At the r²SCAN with spin–orbit coupling level, rhombohedral Bi2ZnPdO6 (R3) (remark: The undoped crystal's own electrons and holes change the coefficient by 10 μV/K or more up to 10¹⁸ per cm³ at 600 K and up to 10¹⁹ at 900 K, and the second set's often at heavier doping and lower temperature too. Those values, of which some even have their sign reversed, hang on the gap, and on giving electrons and holes the same relaxation time. r2SCAN usually makes a gap too narrow. HSE06 gives these bands a gap of 1.74 eV) shows an undoped conductivity σ along lattice vector a divided by scattering time τ at 600 K of 0.0028 ×10¹⁸ per Ω m s, an undoped conductivity σ along lattice vector a divided by scattering time τ at 900 K of 0.090 ×10¹⁸ per Ω m s, a ratio of c-axis electrical conductivity to relaxation time at 600 K without doping of 0.0029 ×10¹⁸ per Ω m s and a ratio of c-axis electrical conductivity to relaxation time at 900 K without doping of 0.092 ×10¹⁸ per Ω m s.
At the r²SCAN with the coupling to phonons level, tetragonal NbPd7 (I4/mmm) shows a linear specific heat coefficient γel (r2SCAN, incl. any SOC correction) of 8.66 mJ/(mol K²).
According to r2SCAN, monoclinic ScWN3 (P21/m) has a Fröhlich coupling constant α for electrons of 0.986, an e⁻ polaron binding energy of 79 meV, an electron effective mass including polaronic renormalisation of 0.92 m_e, an αh of 1.64, a hole polaron binding energy of 134 meV and a polaron-renormalised hole mass of 2.8 m_e.
At the r²SCAN+U level, trigonal CrSbPoO6 (P-31c) shows a shortest Cr–O distance of 1.99 Å, a shortest Sb–O distance of 1.99 Å and a shortest Po–O distance of 2.26 Å.
At the r²SCAN+U level, trigonal CuMnAsO6 (P-31c) shows a Vzz(O) of -11.7 ×10²¹ V/m², a ηQ(O) of 0.38, a size of the O NMR quadrupolar coupling CQ of 7.23 MHz and a highest-frequency O NQR line of 2.11 MHz.
At the r2SCAN level, cubic TaMn2 (Fd-3m) shows a K0 of 137 GPa.
At the PBEsol+DMFT level, Ta2TiC3 (I4/mmm) shows a largest lasting magnetic moment of any d shell in the paramagnetic regime of 0.054 μ_B, a maximum instantaneous local moment of a d shell of 1.507 μ_B and a quasiparticle mass enhancement of 1.034.
According to r²SCAN+U, Sr2TaVO6 (P21/c) has a mean combined spin moment of each V atom and the polarization it induces of 2 μ_B.
At the r²SCAN+rVV10 level, RbTaOCl4 (C2) shows an E above hull of 13 meV/atom, a cohesion energy of 4.66 eV atom⁻¹, a calculated density of 4.15 g cm⁻³ and an E_form (SOC) of -2.186 eV atom⁻¹.
At the r²SCAN+rVV10 level, orthorhombic C6H6MnO6S (Pnma) shows a mean Bader charge on manganese atoms of 1.62 e, a mean Bader charge on hydrogen atoms of 0.46 e, a mean Bader charge on carbon atoms of 0.49 e, a mean Bader charge on oxygen atoms of -1.28 e and a mean Bader charge on sulfur atoms of 0.38 e.
According to r2SCAN, orthorhombic LaPtSn2 (Cmcm) has an optical reflectivity R at 450 nm of 49 %, an optical reflectivity R at 550 nm of 49 %, an optical reflectivity R at 633 nm of 48 % and an optical reflectivity R at 650 nm of 49 %.
According to r2SCAN, orthorhombic Li3TaO4 (lithium orthotantalate) (Pmn21) has a bulk modulus divided by modulus of rigidity of 2.06, a speed of sound (longitudinal) of 4.61 km/s, a vt of 2.50 km/s, a mean acoustic wave velocity of 2.79 km/s, a Debye temperature TD of 372 K and a κL,min of 1.1 W/mK.
At the optB86b-vdW level, the (100) surface of MgMnP (P4/nmm) (9.3 Å film) shows a density of states within about 0.2 eV of the Fermi energy of 0.642 states/eV per atom, a spin polarisation in the vicinity of the Fermi level of 2.50 % and a largest local spin magnetic moment μ_spin of 3.018 μ_B.
At the r²SCAN with HSE06 band edges level, Te on Sn's site in SrSnTeO6 (P312) (in the growth that favours it most) (remark: further charges may be stable) shows a formation energy at the VBM for charge state +2 of -4.59 eV and a formation energy at the VBM for charge state +1 of -1.84 eV.
At the r2SCAN level, monoclinic Ca2MgPtO6 (P21/c) (T/K = 300) shows a κ_lat (a axis) of 5.2 W/mK, a lattice thermal conductivity κl in the b direction of 5.0 W/mK and a phonon thermal conductivity parallel to c of 5.7 W/mK.
At the r²SCAN+rVV10 level, Al3Sc(111) on MgO(110) (rock salt structure) (remark: this method failed a lab check: a work of adhesion's change between two substrates) shows a W_sep of 1.76 J m⁻², a min(W_sep, 2γ_metal) of 1.76 J m⁻² and a Young contact angle θY of 80 deg.
According to HSE06, cubic UNi4Al (F-43m) has a lowest optical phonon frequency at Γ (imaginary shown as negative) of -75.87 1/cm.
At the Boltzmann equation in r²SCAN level, tetragonal Ba2Hf2Ge3O12 (I41/acd) shows a ratio of coherence conductivity κc to total lattice thermal conductivity κL at room temperature (BTE with the r2SCAN functional) of 11.63 % and a mean relative phonon linewidth at room temperature (r2SCAN) of 1.4 %.
According to r2SCAN, orthorhombic BaPtH4 (Immm) (T/K = 300) has an upper cut-off frequency enclosing 50% of the integrated spectral thermal conductivity κ(ω) for 100 nm grains of 56 1/cm and an upper cut-off frequency enclosing 90% of the integrated spectral thermal conductivity κ(ω) for 100 nm grains of 94 1/cm.
According to PBE0, an aluminum–aluminum defect pair (Al_{La}–Al_{La}) in hexagonal lanthanum oxide (remark: some electrons of Al_La–Al_La(-2) may be the host's own) has a metastable (-1/-2) thermodynamic transition level above the valence band edge of 5.12 eV.
At the r2SCAN level, tetragonal Sr4SnRuO8 (P4/mmm) shows a density of states at the Fermi level with spin-orbit coupling of 0.17 per eV per atom.
At the GW (G₀W₀@r²SCAN) level, monoclinic Nd(OH)2Cl (neodymium hydroxychloride) (P21/m) (remark: 4f levels left out) shows a theoretical lowest direct bandgap of 7.91 eV, a Z(VBM) of 0.79 and a Z(CBM) of 0.85.
At the r²SCAN+rVV10 level, tetragonal CsGaI4 (cesium tetraiodogallate) (I-4) shows a size of the Ga NMR quadrupolar coupling CQ of 1.60 MHz, a highest-frequency Ga NQR line of 0.801 MHz, a Vzz(I) of 57.0 ×10²¹ V/m², a ηQ(I) of 0.11, a size of the I NMR quadrupolar coupling CQ of 947 MHz and a highest-frequency I NQR line of 284 MHz.
At the r²SCAN+rVV10 level, rock salt barium selenide shows a bulk modulus divided by modulus of rigidity of 1.73, a speed of sound (longitudinal) of 3.81 km/s, a vt of 2.18 km/s, a mean acoustic wave velocity of 2.42 km/s, a Debye temperature TD of 218 K and a κL,min of 0.42 W/mK.
At the r2SCAN level, triclinic Co2Ru2Ir5 (P-1) shows a DOS(EF) of 1.06 per eV per atom.
According to r²SCAN+rVV10, tin(100)/magnesium oxide (001) (remark: this method failed a lab check: a work of adhesion's change between two substrates) has a W_sep of 0.45 J m⁻², a min(W_sep, 2γ_metal) of 0.45 J m⁻² and a Young contact angle θY of 104 deg. As measured, Sn on MgO has a work of adhesion of 0.084 J/m² (single crystal, (111) face, 873 K, liquid metal, from contact angle).
According to PET-MAD-S 1.6 (machine-learned potential), BaLu2ZnSe5 (I4/mcm) has an enthalpy of formation of -1.80 eV atom⁻¹.
According to r2SCAN, ScNi4Sn6 (I-42m) has a ħω_p of 3.68 eV, an RMS Fermi velocity of 4.57 ×10⁵ m/s, a ρλ of 17.8 ×10⁻¹⁶ Ω m², a minimum plasma energy ħω_p of 2.79 eV, a maximum Drude plasma frequency of 4.06 eV and a ρλ product along the best axis of 14.7 ×10⁻¹⁶ Ω m².
According to r²SCAN+rVV10 and r²SCAN, Bi4Sb2S9 (C2/c) has a ν of the strongest IR band of 183 1/cm, an intensity of the strongest infrared line of 2689 km/mol, a sum of infrared (IR) band intensities of 11846 km/mol and a frequency of the highest polar LO mode of 315 1/cm.
According to SCAN+rVV10, α-arsenic telluride ((001) in-plane biaxial strain of +2%, no out-of-plane cell relaxation) has a theoretical smallest valence-to-conduction band gap at the same k-point of 0.528 eV. Measurements on unstrained As2Te3 (C2/m) find a band gap of 1.0 eV (298 K).
According to r²SCAN with spin–orbit coupling, hexagonal YZnGe (P63/mmc) (remark: The undoped crystal's own electrons and holes change the coefficient by 10 μV/K or more up to 10²¹ per cm³ at 300 K, up to 10²¹ at 600 K and up to 10²¹ at 900 K, and the second set's often at heavier doping and lower temperature too. Those values, of which some even have their sign reversed, hang on the overlap, and on giving electrons and holes the same relaxation time. r2SCAN can close a real gap. HSE06 gives these bands no gap) has an undoped thermopower at room temperature with ∇T along a of -10 uV/K, an undoped thermopower at 600 K with ∇T along a of -18 uV/K and an undoped thermopower at 900 K with ∇T along a of -24 uV/K.
At the r²SCAN+rVV10 level, monoclinic Tl6Se2S (C2/m) shows an E above hull of 3 meV/atom, a cohesion energy of 2.93 eV atom⁻¹, a calculated density of 8.66 g cm⁻³ and an E_form (SOC) of -0.353 eV atom⁻¹.